Calculated properties

formula & symmetry & case & method & remark & result & lab value \\
\hline
C14 Laves phase Cr2Ti & - & - & PBE & - & C33 293 GPa; C44 57.8 GPa; C66 87.5 GPa & - \\
AlCa2Ir2Si & P4mm & - & PBEsol & - & C33 81.26 GPa; C44 36.86 GPa; Drude ħω_p (rms average over x, y and z) 3.249 eV; Drude plasma frequency for light polarized in the basal plane 3.280 eV; c-axis Drude plasma frequency 3.186 eV; mean ρ0 × λ over crystal directions 20.05 10⁻¹⁶ Ω m² & - \\
Ir7Ni2 & P-31m & fixed Co7Ni2 cell & r2SCAN & - & C33 1594 GPa; C44 323.3 GPa; Poisson's ratio from the Hill-averaged bulk and shear moduli 0.319; longitudinal wave velocity of the polycrystalline aggregate 7.666 km/s; aggregate shear-wave velocity VS 3.953 km/s; ΘD (elastic) 598.5 K & - \\
FeAgCu2 & I-4m2 & - & PBEsol & - & C33 181.8 GPa; C44 80.94 GPa; Poisson's ratio from the Hill-averaged bulk and shear moduli 0.359; longitudinal wave velocity of the polycrystalline aggregate 4.792 km/s; aggregate shear-wave velocity VS 2.245 km/s; ΘD (elastic) 321.3 K & - \\
CaZnGa3 & I-4m2 & - & r2SCAN & - & C33 152.8 GPa; C44 45.14 GPa; Poisson's ratio from the Hill-averaged bulk and shear moduli 0.238; longitudinal wave velocity of the polycrystalline aggregate 4.672 km/s; aggregate shear-wave velocity VS 2.738 km/s; ΘD (elastic) 338.3 K & - \\
ZrTaNb2 & P4/mmm & - & HSE06 & - & C33 192.0 GPa; C44 35.29 GPa; Poisson's ratio from the Hill-averaged bulk and shear moduli 0.383 & - \\
LaRuSn & P4/nmm & - & HSE06 & - & C33 100.9 GPa; C44 16.35 GPa; Poisson's ratio from the Hill-averaged bulk and shear moduli 0.296 & - \\
HfNiSi & P4/nmm & - & HSE06 & - & C33 333.0 GPa; C44 109.8 GPa; Poisson's ratio from the Hill-averaged bulk and shear moduli 0.268; longitudinal wave velocity of the polycrystalline aggregate 5.467 km/s; aggregate shear-wave velocity VS 3.076 km/s; ΘD (elastic) 415.7 K & - \\
jacobsite (manganese ferrite) & - & - & revPBE+D3 & D3 may have made this false & C33 194 GPa; C44 64.6 GPa; C66 64.6 GPa & - \\
Ba5OSb2Te & P4/mmm & - & HSE06 & - & C33 59.96 GPa; C44 15.74 GPa; Poisson's ratio from the Hill-averaged bulk and shear moduli 0.257; longitudinal wave velocity of the polycrystalline aggregate 3.443 km/s; aggregate shear-wave velocity VS 1.969 km/s; ΘD (elastic) 192.9 K & - \\
wurtzite aluminum nitride & - & - & HSEsol & - & C33 382 GPa; C44 123 GPa; C66 133 GPa & C33 389 GPa, C44 118 GPa (hexagonal, single crystal, 298 K), C66 135 GPa (wurtzite, 300 K) \\
NSc2Sn & P6_3/mmc & - & PBEsol & - & C33 229.4 GPa; C44 76.10 GPa; Poisson's ratio from the Hill-averaged bulk and shear moduli 0.220; longitudinal wave velocity of the polycrystalline aggregate 6.349 km/s; aggregate shear-wave velocity VS 3.806 km/s; ΘD (elastic) 492.2 K & - \\